| Formula | Symmetry | Theory | Formation energy [eV per atom] | measured |
|---|---|---|---|---|
| corundum-type indium(III) oxide | R-3c | GGA-PBE | -1.53 | formation enthalpy -925.92 kJ/mol (α, 298 K) |
| LiV3O4 | I4/mmm | r²SCAN | -2.43 | - |